Computed values

Hf2InC (hafnium indium carbide) [R-3m, rhombohedral] by DFT (PBEsol) → density of states within about 0.2 eV of the Fermi level 0.236 states/eV per atom, mean Fermi velocity 6.280 10⁵ m/s, Drude plasma energy (mean over directions) 4.137 eV, Drude plasma energy (in the basal plane) 4.814 eV, Drude plasma energy (along c) 2.231 eV, resistivity times mean free path, ρλ (mean over directions) 19.82 10⁻¹⁶ Ω m²
NiAs-type scandium monotelluride, +2.25% shear strain between [1-100] and [11-20] by DFT-LDA → density of states within about 0.2 eV of the Fermi level 0.882 states/eV per atom
Sn6AsTe3S2 (010) [C2/m, monoclinic], 19.1 Å film by hybrid DFT (HSE06) → density of states within about 0.2 eV of the Fermi level 0.271 states/eV per atom
CoCu3Sn4 [P-3m1, trigonal] by r2SCAN+rVV10 → density of states within about 0.2 eV of the Fermi level 0.385 states/eV per atom